First-principles data

Crystal; Space group; System; Functional; Result
HfTiPtS₆; P3m1, no. 156; -; HSE06; calculated minimum direct band gap 1.183 eV
AlSiP₃; Pnma, no. 62; nitrogen substitutional on phosphorus (N_P), 4c site at fractional coordinates (0.11, 0.25, 0.09), growth optimized for forming this defect; r2SCAN with HSE06 band edges; formation energy with the Fermi level at midgap 1.86 eV
Ti₂Pd₈As; Immm, no. 71; -; r2SCAN; "CIELAB lightness L* 81; redness (a*) -2; yellowness (b*) 1; chroma (C*ab) 2"
Y₂Ni₃RuP₄; P-4m2, no. 115; -; r2SCAN; cell volume per atom 14.5 Å³/atom
Sr4SnSe5; I4; -; r2SCAN+rVV10 and r2SCAN; stiffness matrix element C16 -14.2 GPa
MgInAlTe₄; I-4, no. 82; -; HSE06; formation energy from the elements -0.67 eV per atom
YIr2GaSi; P4/nmm; -; r2SCAN; "average atomic basin volume of yttrium from Bader analysis 14.5 Å^3; average atomic basin volume of iridium from Bader analysis 23.8 Å^3; average atomic basin volume of gallium from Bader analysis 13.7 Å^3; average atomic basin volume of silicon from Bader analysis 9.8 Å^3"
La₂PdSn₃; Pmm2, no. 25; -; r2SCAN; "small-sphere absorption in water over the 400–700 nm range 16 μm²/μm³; small-sphere absorption in water over the 700–1350 nm range 5.1 μm²/μm³"
P21/m HfSe3(001) on Fm-3m CaF2(110), fit 2; -; -; r2SCAN+rVV10 with HSE06 band edges; "valence band offset Ev(film) − Ev(substrate) 3.11 eV; conduction band offset Ec(film) − Ec(substrate) -5.56 eV"
InGa₇Se₇S; P3m1, no. 156; pressure: 3 GPa; r2SCAN+D3(BJ); cell volume per atom 22.9 Å³/atom
NaAt·2H₂O; P-1, no. 2; -; r2SCAN+rVV10; "calculated Eg^dir 3.49 eV; calculated band gap with SOC 2.80 eV; calculated min. direct gap (incl. SOC) 2.80 eV"
La₂Pt₄AgSb₃; P-4m2, no. 115; -; r2SCAN; "shortest Pt–Sb bond length 2.56 Å; shortest Pt–Ag bond length 2.67 Å; shortest La–Pt bond length 3.44 Å"